Calculated properties

Ag2 Ge1 Ni1 S4 (P1, no. 1) | DFT (r2SCAN) | isochoric heat capacity (50 K) 64.8 J/(mol K) | isochoric heat capacity (100 K) 114.4 J/(mol K) | isochoric heat capacity (200 K) 164.8 J/(mol K) | isochoric heat capacity (298 K) 182.4 J/(mol K) | isochoric heat capacity (600 K) 195.2 J/(mol K) | isochoric heat capacity (1000 K) 197.6 J/(mol K)
LiCaVO4 (Cmcm) | DFT (r2SCAN) | isochoric heat capacity (50 K) 16.1 J/(mol K) | isochoric heat capacity (100 K) 52.5 J/(mol K) | isochoric heat capacity (200 K) 104.3 J/(mol K) | isochoric heat capacity (298 K) 130.2 J/(mol K) | isochoric heat capacity (600 K) 159.6 J/(mol K) | isochoric heat capacity (1000 K) 168.7 J/(mol K)
dinickel boride (Ni2B) (I4/mcm, no. 140) | DFT (r2SCAN) | isochoric heat capacity (50 K) 6.6 J/(mol K) | isochoric heat capacity (100 K) 25.5 J/(mol K) | isochoric heat capacity (200 K) 50.4 J/(mol K) | isochoric heat capacity (298 K) 61.5 J/(mol K) | isochoric heat capacity (600 K) 71.1 J/(mol K) | isochoric heat capacity (1000 K) 73.5 J/(mol K); vs experiment: heat capacity = 63.6 J/(mol K) (298 K)
iron(III) selenide (Fe2Se3) (C2/m, no. 12) | DFT (r2SCAN) | isochoric heat capacity (50 K) 47.0 J/(mol K) | isochoric heat capacity (100 K) 90.5 J/(mol K) | isochoric heat capacity (200 K) 114.5 J/(mol K) | isochoric heat capacity (298 K) 120.0 J/(mol K) | isochoric heat capacity (600 K) 123.5 J/(mol K) | isochoric heat capacity (1000 K) 124.5 J/(mol K)
Ag1 As1 Ga2 Se2 (I-4m2, no. 119) | r2SCAN+rVV10 | isochoric heat capacity (50 K) 54.6 J/(mol K) | isochoric heat capacity (100 K) 99.6 J/(mol K) | isochoric heat capacity (200 K) 132.6 J/(mol K) | isochoric heat capacity (298 K) 141.6 J/(mol K) | isochoric heat capacity (600 K) 147.6 J/(mol K) | isochoric heat capacity (1000 K) 148.8 J/(mol K)
O8 S2 Si1 (C2/m, no. 12) | r2SCAN+rVV10 | isochoric heat capacity (50 K) 25 J/(mol K) | isochoric heat capacity (100 K) 57 J/(mol K) | isochoric heat capacity (200 K) 118 J/(mol K) | isochoric heat capacity (298 K) 161 J/(mol K) | isochoric heat capacity (600 K) 228 J/(mol K) | isochoric heat capacity (1000 K) 255 J/(mol K)
Ni1 O10 P2 V2 (P2_1/c, no. 14) | r2SCAN+U | isochoric heat capacity (50 K) 26 J/(mol K) | isochoric heat capacity (100 K) 88 J/(mol K) | isochoric heat capacity (200 K) 189 J/(mol K) | isochoric heat capacity (298 K) 246 J/(mol K) | isochoric heat capacity (600 K) 326 J/(mol K) | isochoric heat capacity (1000 K) 354 J/(mol K)
Ag1 F5 Fe1 (C2/c, no. 15) | r2SCAN+U | isochoric heat capacity (50 K) 37.1 J/(mol K) | isochoric heat capacity (100 K) 81.2 J/(mol K) | isochoric heat capacity (200 K) 128.8 J/(mol K) | isochoric heat capacity (298 K) 149.1 J/(mol K) | isochoric heat capacity (600 K) 167.3 J/(mol K) | isochoric heat capacity (1000 K) 172.2 J/(mol K)